GaAs/In0.6875Al0.25Ga0.0625As0.4375P0.5625 interface on a (001) GaAs substrate by HSE06+SOC -> electron barrier from the first layer into the second -0.00322 eV, hole barrier from the first layer into the second 0.237 eV, theoretical first layer's gap 1.30 eV, theoretical second layer's gap 1.54 eV
AlGaN (Al fraction 0.375)/In0.1875Al0.5Ga0.3125N interface on a (0001) GaN substrate by HSE06+SOC -> electron barrier from the first layer into the second -0.408 eV, theoretical first layer's gap 3.881 eV, theoretical second layer's gap 3.369 eV
AlAsSb (Sb fraction 0.625)/Al0.75Ga0.25As0.1875Sb0.8125 interface on a (001) GaSb substrate by HSE06+SOC -> electron barrier from the first layer into the second 0.173 eV, hole barrier from the first layer into the second -0.150 eV, theoretical first layer's gap 1.326 eV, theoretical second layer's gap 1.349 eV
AlAs0.625P0.375/Al0.75Ga0.25As on GaAs(001) by HSE06+SOC -> electron barrier from the first layer into the second 0.304 eV, hole barrier from the first layer into the second -0.278 eV, theoretical first layer's gap 1.935 eV, theoretical second layer's gap 1.961 eV
MgSe/ZnSeTe (Te fraction 0.5) interface on a (001) InP substrate by HSE06+SOC -> electron barrier from the first layer into the second -0.134 eV, hole barrier from the first layer into the second -1.452 eV, theoretical first layer's gap 3.524 eV, theoretical second layer's gap 1.938 eV
β-Ga2O3/β-(Al0.625Ga0.375)2O3 interface on a (001) β-Al0.25Ga1.75O3 substrate by a dielectric-dependent hybrid+SOC -> electron barrier from the first layer into the second 1.110 eV, theoretical first layer's gap 5.102 eV, theoretical second layer's gap 6.407 eV
GaSb/GaAsSb (Sb fraction 0.875) interface on a (001) GaAs0.375Sb0.625 substrate by HSE06+SOC -> electron barrier from the first layer into the second -0.154 eV, hole barrier from the first layer into the second 0.0829 eV, theoretical first layer's gap 0.696 eV, theoretical second layer's gap 0.624 eV
AlAsP (P fraction 0.5)/AlGaP (Al fraction 0.1875) interface on a (001) AlAs0.3125P0.6875 substrate by HSE06+SOC -> electron barrier from the first layer into the second 0.258 eV, hole barrier from the first layer into the second -0.235 eV, theoretical first layer's gap 2.008 eV, theoretical second layer's gap 2.031 eV
GaN/In0.25Al0.3125Ga0.4375N interface on a (10−10) GaN substrate by HSE06+SOC -> electron barrier from the first layer into the second -0.281 eV, theoretical first layer's gap 3.22 eV, theoretical second layer's gap 3.01 eV
InGaAs (In fraction 0.875)/In0.1875Al0.8125As0.75Sb0.25 interface on a (001) In0.8125Al0.1875As substrate by HSE06+SOC -> electron barrier from the first layer into the second 1.059 eV, hole barrier from the first layer into the second 0.064 eV, theoretical first layer's gap 0.349 eV, theoretical second layer's gap 1.472 eV
AlP/AlGaAs (Al fraction 0.125) interface on a (001) AlP substrate by HSE06+SOC -> electron barrier from the first layer into the second 0.580 eV, hole barrier from the first layer into the second -1.248 eV, theoretical first layer's gap 2.250 eV, theoretical second layer's gap 1.582 eV
InAsP (P fraction 0.9375)/In0.6875Al0.3125As0.875P0.125 interface on a (001) GaSb substrate by HSE06+SOC -> electron barrier from the first layer into the second 0.006 eV, hole barrier from the first layer into the second -0.136 eV, theoretical first layer's gap 0.901 eV, theoretical second layer's gap 0.771 eV